Computed values

At the PBE0@PBE level, the (100) surface of SiGeO4 (Cmmm) (6.1 Å film) shows a surface ionization potential of 10.0 eV.
At the r²SCAN level, the (110) surface of SnSi3 (C2/m) (7.7 Å film, hydrogen-capped) shows a surface ionization potential of 5.1 eV.
According to vdW-DF2, a 2D sheet of CdI₂ (+2% in-plane biaxial strain) has an ionization potential of 6.8 eV.
At the GGA-PBE level, the InAlO₃(010) surface (No. 9) (slab thickness = 12.3 Å) shows a surface ionization potential of 6.5 eV.
At the GGA-PBE level, the ordered Hg₀.₂₅Zn₀.₇₅S(010) surface (No. 8) (slab thickness = 5.9 Å) shows a surface ionization potential of 6.1 eV.
At the vdW-DF-C09 level, a (100) film of MgSiO3 (about 12 Å thick (on the ordered crystal's own axes)) shows an ionization potential of 7.8 eV.
At the LDA level, the zinc-blende Si₀.₅Ge₀.₅(110) surface (9.8-Å-thick slab passivated with hydrogen) shows a surface ionization potential of 4.3 eV.
According to LDA, the NaSnP(11-20) surface (No. 186) (slab thickness = 5.8 Å) has a surface ionization potential of 4.4 eV.